Computed values

crystal & space group & method & DOS at the Fermi level [per eV per atom] \\
\hline
MgAl5 & P1 & r2SCAN meta-GGA & 0.38 \\
Sr$_2$Ni$_3$RhGe$_4$ & P$\bar{4}$m2 & r2SCAN meta-GGA & 0.49 \\
HfZr$_2$IrCu$_2$Al$_3$ & Amm2 & r2SCAN meta-GGA & 0.70 \\
La$_2$Zn$_4$GaSi$_3$ & P$\bar{4}$m2 & r2SCAN meta-GGA & 0.21 \\